Compound & Space group & Functional & κL along a at 300 K (BTE, r2SCAN) [W m⁻¹ K⁻¹] & Lattice thermal cond. κ_latt ∥ b (T = 300 K, r2SCAN, Boltzmann eq.) [W m⁻¹ K⁻¹] & Lattice thermal conductivity κL in the c direction at 300 K from the phonon BTE with the r2SCAN functional [W m⁻¹ K⁻¹] & Phonon MFP at 50% of cumulative κL at 300 K from the Boltzmann transport equation with r2SCAN [nm] & Mean κ_lat at 300 K with no phonon–isotope scattering (r2SCAN phonon BTE) [W m⁻¹ K⁻¹] & Relative weight of four-phonon processes in the scattering of heat-conducting phonons at 300 K (r2SCAN Boltzmann transport) [%] \\
\hline
tetragonal Al₂SbP & I-42d, tetragonal & r2SCAN+rVV10 & 32.55 & 32.55 & 30.18 & 539.5 & 32.14 & 7.7 \\